Q: What does AM05 give for magnesium orthogermanate (Mg$_2$GeO$_4$) (space group I-42d)?
A: The average ε$_∞$ is 2.965, the directionally averaged long-wavelength refractive index is 1.722 and the extraordinary minus ordinary refractive index is -0.009.
In the lab, Mg2GeO4 (spinel, Fd-3m) shows a refractive index of 1.768 (at 589 nm).

Q: What does GGA-PBEsol give for Cs$_2$O$_6$TeTi (space group Fm-3m) (remark: doubtful)?
A: The average ε$_∞$ is 7.071 and the directionally averaged long-wavelength refractive index is 2.659.

Q: What does AK13 give for Bi$_2$CuK$_4$Rb (space group R-3m)?
A: The average ε$_∞$ is 5.228, the directionally averaged long-wavelength refractive index is 2.286 and the extraordinary minus ordinary refractive index is 0.455.

Task: estimate the GGA-PBEsol result for NaO$_2$RbZn (space group C2/m).
Answer: average ε$_∞$ 3.730 and directionally averaged long-wavelength refractive index 1.931

Task: estimate the GGA-PBEsol result for Cd$_2$Mg$_4$Se$_5$Te (space group P1).
Answer: average ε$_∞$ 5.700 and directionally averaged long-wavelength refractive index 2.388

Q: What does GGA-PBEsol give for BrCdI$_5$InTl (space group P1)?
A: The average ε$_∞$ is 5.389 and the directionally averaged long-wavelength refractive index is 2.321.

Task: estimate the r²SCAN result for KHIBr (space group P63mc).
Answer: average ε$_∞$ 2.465, directionally averaged long-wavelength refractive index 1.570 and extraordinary minus ordinary refractive index 0.288